{"compound": "trigonal Al2CS", "space_group": "No. 164", "system": "scheme: MBD-FI, parts: layers", "method": "HSE06 without dispersion (on r2SCAN+rVV10's structures)", "E_exf (HSE06, no dispersion) [meV/Å^2]": -2.4}